{"compound": "TiAlScO5", "space_group": "Pnma, orthorhombic", "method": "r2SCAN", "remark": "without LO-TO splitting", "highest zone-center phonon [cm⁻¹]": 938}